Computed values

| Formula | Space group | Method | Result |
|---|---|---|---|
| AgHg2AlS4 | I-42m | hybrid DFT (HSE06) | unit cell volume 377.8 Å³; number of atoms in the cell 16 |
| MnScN₂ | P3m1 | DFT (r2SCAN) | cell volume V 46.28 Å³; number of formula units Z 1; volume per atom 11.57 Å³ |
| Au₂GeCO | Amm2 | DFT (PBEsol) | unit cell volume (Z = 4) 285.3 Å³ |
| Ba₂SiGeTe₆ | P1 | PET-OMAD-S (machine-learned potential) | unit-cell volume (10 atoms) 353.0 Å³; volume per atom 35.30 Å³ |
| Pb₂TeO₆ | P3̄1c | DFT (r2SCAN) | unit cell volume (Z = 2) 276.5 Å³ |
| ZrPd₂Zn | I4/mmm | r²SCAN+SOC | cell volume (8 atoms) 128.3 Å³ |
| Y₂Pt₂In | Immm | mBEEF | volume of the unit cell 217.5 Å³; number of formula units Z 2 |
| ZnInHfN₃ | Cmc2₁ | DFT (r2SCAN) | cell volume V 948.2 Å³; number of atoms in the cell 72; volume per atom 13.17 Å³ |